With r2SCAN+U, we obtain for Li2CuW2O8 [P-1] a conventional cell volume of 139.0 Å³ and a number of atoms in the cell of 13.
Calculations on SnHgNa2S4 [I-4, #82] with r2SCAN yield a conventional cell volume of 431.5 Å³, a number of atoms in the cell of 16 and a volume per atom of 26.97 Å³.
Calculations on Ru3Al2Ti [P4/mmm, #123] with r2SCAN+SOC yield a conventional cell volume of 81.99 Å³, a number of formula units Z of 1 and a volume per atom of 13.67 Å³.
Calculations on ZrTaSnS6 [P3m1] with HSE06+D3(BJ) yield a conventional cell volume of 182.5 Å³ and a number of atoms in the cell of 9.
Calculations on Zn2CdSe3 [P3m1, #156] with PBEsol yield a conventional cell volume (6 atoms) of 144.8 Å³ and a volume per atom of 24.14 Å³.
With PET-OMAD-S (machine-learned potential), we obtain for SnHfO4 [Pmma, #51] a conventional cell volume (12 atoms) of 242.6 Å³.
Calculations on SnSiO4 [I41/a, #88] with PW91 yield a conventional cell volume of 246.0 Å³ and a number of formula units Z of 4.
With SOGGA, we obtain for PbTiSr2O6 [C2/m, #12] a conventional cell volume (20 atoms) of 262.5 Å³.
Calculations on AuNaO2 [Pmmm, #47] with r2SCAN yield a conventional cell volume (4 atoms) of 53.20 Å³.
With r2SCAN, we obtain for SeO2 [Pmc21] a conventional cell volume (Z = 4) of 177.1 Å³ and a volume per atom of 14.76 Å³.
Calculations on wurtzite AlN [P63mc] with r2SCANh yield a conventional cell volume (Z = 2) of 41.36 Å³.
With r2SCAN, we obtain for C15 Pt2Y a conventional cell volume (24 atoms) of 447.1 Å³ and a volume per atom of 18.63 Å³.
Calculations on Ag3Te2 [P4mm, #99] with MS1 yield a conventional cell volume of 121.6 Å³ and a number of atoms in the cell of 5.
Calculations on AgGaTe2 [I-42d] with r2SCAN0 yield a conventional cell volume (Z = 4) of 486.4 Å³.
With PBEsol, we obtain for AgSnGe [F-43m, #216] a conventional cell volume of 267.9 Å³ and a number of formula units Z of 4.
With HSE06, we obtain for Ni2Pd3RuSi3 [Amm2, #38] a conventional cell volume of 231.4 Å³ and a number of atoms in the cell of 18.